First-principles data

Calculations on Sc2In3YN6 in P3m1 with hybrid DFT (HSE06) yield a computed smallest direct gap of 2.621 eV and a hole eff. mass (directional harmonic avg.) of 0.440 m_0.